DFT results

Formula; Space group; Case; Theory; Remark; Result
MnFe3Nb8O24; P2; -; r2SCAN+U; -; bulk modulus B 154 GPa
CsAgBr2; R-3m; -; DFT (LDA); -; ΔE_f -1.20 eV/atom
Y2ZrFe9; R-3m; -; DFT (r2SCAN); -; "average Bader charge of Y 1.42 e; average Bader charge of Zr 1.53 e; average Bader charge of Fe -0.49 e"
NiGe on Ge(111); -; -; DFT (r2SCAN); -; interfacial energy 1.05 J/m²
ScTiAg4; P4/mmm; on the lattice of ScTiCu4; PBEsol+DMFT; -; "highest long-lived on-site d-electron moment in the paramagnetic (PM) phase 0.422 μB; max. instantaneous d moment 1.716 μB; ratio of the quasiparticle effective mass to the band mass 1.455"
zircon-type YAsO4; I41/amd; on the r2SCAN structure; QSGW; -; computed VBM–CBM gap 8.56 eV
Pa6CBr15; Im-3m; -; r2SCAN+rVV10; -; ΔE_f -1.46 eV/atom
full-Heusler Ru2VGe; -; -; revPBE; -; magnetic moment 0.25 μ_B/atom
SiS2; P-31c; -; r2SCAN+D4; -; "interlayer slip barrier per unit area 0.11 meV Å⁻²; interlayer sliding barrier (at the harder gap if there are two) 0.11 meV Å⁻²"
ZnInGaO4; R3m; substitutional bismuth impurity at the zinc site (Bi_Zn), in the growth that favours it most; r2SCAN with HSE06 band edges; further charges may be stable; formation energy with the Fermi level at midgap 0.09 eV
Zn2As2O7; C2/c; As vacancy, site 8f at 0.1 0.0 0.31, in the growth that favours it most; r2SCAN with HSE06 band edges; -; "ΔE_f(q = -4) with the Fermi energy at the VBM 18.30 eV; ΔE_f(q = -5) with the Fermi energy at the VBM 22.61 eV"
Hf2TlC MAX phase; -; -; HSE06 with spin–orbit coupling; -; "undoped thermopower S at room temperature with relaxation time inversely proportional to the DOS -14 uV/K; undoped thermopower S at 900 K with relaxation time inversely proportional to the DOS -22 uV/K"
MnSbTe; P3m1; 2D form, 2 layers; r2SCAN+rVV10; -; cleavage energy 0.65 J/m²
Y8ON; C2; +1.5% biaxial strain in the (010) plane; vdW-DF2; -; density of states within about 0.2 eV of the Fermi energy 1.324 states/eV per atom
GaAl3As2PSb; Pm; -; PET-OMAD-S (machine-learned potential); -; wavenumber of the lowest-lying optical phonon at the Brillouin zone centre (negative if imaginary) 49.43 cm-1
In0.25Ga0.75As/Al0.1875Ga0.8125As0.625P0.375 on GaAs(001); -; -; HSE06 with spin–orbit coupling; -; "CBM of the second layer relative to the first layer 0.546 eV; VBM of the first layer relative to the second layer 0.324 eV; computed band gap E_g of the first layer 0.950 eV; computed band gap E_g of the second layer 1.82 eV"
CoMnN2; I-42d; -; DFT (r2SCAN); -; "ρλ along the worst axis 38.1 ×10⁻¹⁶ Ω m²; charge-current spin polarization P_j 99 %"
Cs2HfMo3O12; C2/c; -; DFT (r2SCAN); -; "electron density-of-states effective mass 4.3 m0; N_c at room temperature 2.3e+20 cm⁻³; ΔE to next CB 0.01 eV; hole effective mass 11 m0; hole density-of-states effective mass 13 m0; effective density of states in the valence band at room temperature 1.2e+21 cm⁻³"
BeCu2Cl4; I-42m; at 8 GPa; HSE03; -; wavenumber of the lowest-lying optical phonon at the Brillouin zone centre (negative if imaginary) 59.39 cm-1
Y3Mg4Ag; P4/mmm; -; DFT (r2SCAN); -; mean atomic volume 25.2 A^3/atom
LuFe2O4; Pm; -; r2SCAN+U; -; "average Bader charge of Lu 2.18 e; average Bader charge of Fe 1.66 e; average Bader charge of O -1.37 e"
C26H29HgNO3; P1; -; r2SCAN+rVV10; -; "Pugh's ratio B/G 2.02; longitudinal sound velocity 3.11 km s⁻¹; transverse speed of sound 1.70 km s⁻¹; average speed of sound 1.90 km s⁻¹; Θ_D 273 K; κ_L,min 0.84 W m⁻¹ K⁻¹"
Zr3P; Pnma; (301) facet; DFT (r2SCAN); -; work function φ 3.43 eV
K4Cu2AsSb; Amm2; -3% uniaxial strain along [100], other dimensions held; revTPSS; -; directionally averaged hole effective mass (harmonic mean) 1.616 m0
Pb2O(OH)I; C2/m; -; r2SCAN+rVV10; -; computed VBM–CBM gap 2.28 eV
C12H6CdF2N2O4; C2/c; -; r2SCAN+rVV10; -; conduction-band effective mass 2.90 m0
TaSeO5; P1; -; hybrid DFT (HSE06); -; "computed lowest direct bandgap 4.93 eV; computed electronic band gap E_g with SOC included 4.68 eV; computed SOC-corrected minimum direct gap 4.86 eV"
BiFe2OsO8; Cmmm; -; r2SCAN+U; -; ΔE_f -1.38 eV/atom
NiAu2ZrO4; Pm; -; r2SCAN+U; the magnetic order is undecided; magnetic moment 0.18 μ_B/atom
CaFeMoSb2(PO4)6; R3; carriers: both; hybrid DFT (HSE06); without spin-orbit coupling; HSE06 minimum direct VB1–VB2 splitting near the VBM 0.00 eV
HgAs2O6; P-31m; conduction electrons; r2SCAN with spin–orbit coupling; -; "Seebeck coefficient (1e+18 cm⁻³ doping, 900 K) -448 uV/K; Seebeck coefficient (1e+19 cm⁻³ doping, 900 K) -255 uV/K; Seebeck coefficient (1e+20 cm⁻³ doping, 900 K) -96 uV/K"
CsBC4N4; C2/c; -; mTASK; -; "computed widest band gap in the vicinity of the Fermi level 8.119 eV; computed HOMO-LUMO energy gap ΔE_HL 8.119 eV"